Calculated properties

r2SCAN predicts that LaOsSi3 in I4mm (-3% biaxial strain in the (001) plane) (remark: without LO-TO splitting) has a highest zone-center phonon of 415 cm-1.

derived from HSE06, and from the study of self-trapping (r²SCAN, with the carrier's self-interaction removed), with any spin-orbit correction gives monoclinic Na2Ca(O2)2 in P2_1/c a computed band gap, with any spin-orbit shift, less the depth of the self-trapped hole's level of 1.58 eV.

r²SCAN+rVV10 gives tetragonal Ca2Sc2Bi2P in I4/mmm a states at the Fermi level of 0.60 per eV per atom.

r2SCAN predicts that tetragonal Hf3Fe2Zn in P4/mmm has a bulk modulus of 134 GPa.

r²SCAN+rVV10 gives chalcopyrite AgInS2 in I-42d a density of 4.91 g/cm³, an energy above competing phases of -10 meV/atom and a cohesive energy of 3.55 eV/atom. When it is measured, the density is 5 g/cm³ (chalcopyrite, low-temperature form).

r²SCAN+rVV10 gives amorphous Si44B37P19 oxide (remark: a learned potential made the glass; this method failed its lab check; its conductivities tend to be low) a Allen-Feldman thermal conductivity (100 K) of 0.348 W/(m K), a Allen-Feldman thermal conductivity (150 K) of 0.472 W/(m K), a Allen-Feldman thermal conductivity (200 K) of 0.563 W/(m K), a Allen-Feldman thermal conductivity (250 K) of 0.631 W/(m K), a Allen-Feldman thermal conductivity (400 K) of 0.762 W/(m K) and a Allen-Feldman thermal conductivity (500 K) of 0.815 W/(m K).

r2SCAN gives orthorhombic BiP2O6 in Cmcm a volume of 15 Å³/atom.

r2SCAN predicts that wurtzite-stannite Cu2MnGeSe4 has a magnetic moment of 0.0 μB/atom.

PBEsol gives cubic NbIr3 in Pm-3m (+0.75% biaxial strain in the (001) plane) a density of states within about 0.2 eV of the Fermi level of 0.400 states/eV per atom, a mean Fermi velocity of 6.047 10⁵ m/s, an energy relative to the unstrained cell of 3.080 meV/atom and a mean in-plane stress, positive in tension of 4.449 GPa.

r2SCAN gives Al4Ge3O12 in C2/m (temperature: 300) a lattice thermal conductivity along c at 300 K by the Boltzmann equation in r2SCAN of 17.23 W/(m K).

r2SCAN gives monoclinic FrLiPbO3 in P2_1/m a computed band gap of 1.7 eV.

PBEsol gives orthorhombic Ag3Zn2Al in Cmmm (remark: without LO-TO splitting) a highest zone-center phonon of 246 cm-1.

r2SCAN predicts that cubic FrCsPb2F6 in Fm-3m (-2.4% biaxial strain in the (111) plane, other dimensions held) has a lowest optical phonon at the zone centre (negative if imaginary) of -89.78 cm⁻¹.

HSE06 with spin–orbit coupling predicts that electrons in the conduction band of rhombohedral Sr6P3N in R-3 has a highest power factor over relaxation time (300 K) of 2.0 ×10¹⁰ W/(m K² s), a highest power factor over relaxation time (600 K) of 5.5 ×10¹⁰ W/(m K² s) and a highest power factor over relaxation time (900 K) of 9.7 ×10¹⁰ W/(m K² s).

HSE06 predicts that rhombohedral CoAuO2 in R-3m has a computed band gap of 1.4 eV.

r2SCAN predicts that a chemically disordered alloy of Ta0.5Mn0.5B2 in P6/mmm has a formation energy of -0.5 eV/atom.

r²SCAN with HSE06 band edges gives oxygen-site sulfur in monoclinic Pr2(HPO3)3·H2O in P2_1/c (site 4e at 0.19 0.67 0.64) (remark: further charges may be stable; 4f levels left out) a transition level above valence band (+2/0) of 1.27 eV and a transition level below conduction band (+2/0) of 6.16 eV.

vdW-DF3-opt2 gives tetragonal Ta2Co in I4/mcm a density of states within about 0.4 eV of the Fermi level of 0.918 states/eV per atom.

r2SCAN predicts that Ga5Al in I4/mcm has a colour CIELAB (L*) of 95, a colour CIELAB (a*) of 0.00, a colour CIELAB (b*) of -1 and a colour CIELAB (C*) of 1.

B3LYP predicts that brown phase BaNd2CuO5 (remark: 4f levels left out) has a computed band gap of 3.5 eV.

r²SCAN+rVV10 gives monoclinic LiGa(NH2)4 in P2_1/c a bulk over shear modulus of 1.81, a longitudinal sound speed of 4.06 km/s, a transverse sound speed of 2.29 km/s, a mean sound speed of 2.55 km/s, a Debye temperature of 374 K and a minimum lattice thermal conductivity of 1.2 W/(m K).

HSE06 gives LiTeO2Br in P21/m a computed least direct gap of 3.88 eV, a computed band gap with spin-orbit coupling of 3.43 eV and a computed least direct gap with spin-orbit coupling of 3.79 eV.

r2SCAN gives rhombohedral NiB12 in R-3m a formation energy of 0.1 eV/atom.

HSE06+D3 predicts that rhombohedral KSeH in R3m has a computed band gap of 3.9 eV.